r2SCAN+rVV10 gives Co₂Al₂S₅ in No. 26 a D_calc of 3.24 g/cc and a cohesive energy per atom of 4.56 eV per atom.

r2SCAN predicts that ZrTaMnRu in P4mm has a volume per atom of 15.8 Å³/atom.

HSE06 gives ZrCuSi in No. 187 a density of states within about 0.4 eV of the Fermi energy of 0.437 states/eV per atom and a highest Γ-point phonon frequency of the simulation cell of 406.5 cm⁻¹.

HSE06 gives Na₆TeSeH₂ in No. 225 an electron effective mass m* of 0.30 m_0.

r2SCAN gives the (0001) face of LaScRh₂Ga₂ in No. 164 (top layer half a plane of La, then Ga) a WF of 1.81 eV.

HSE06 predicts that InBiTa2O8 in P-1 (-1.6% biaxial strain in the (001) plane) has a lattice parameter along the a axis of 5.275 angstrom, a lattice parameter b of 7.482 angstrom, a cell parameter along the c axis of 7.731 angstrom, a D_calc of 8.996 g/cc, an avg. NN distance r_NN of 1.967 angstrom and a shortest Bi–X distance (X in the first shell) of 2.196 angstrom.

r2SCAN gives BaMgZnS₃ in No. 31 a shear modulus G of 17 GPa and a tensile modulus of 45 GPa.

r2SCAN with HSE06 band edges predicts that F vacancy in AcScF6 in R-3 (in the growth that favours it most) has a formation energy ΔE_f with the Fermi level at the center of the bandgap of -1.72 eV.